DFT (r2SCAN) predicts that MnCo2Ga4 (P4/mmm) has a heat of formation of -0.19 eV atom⁻¹.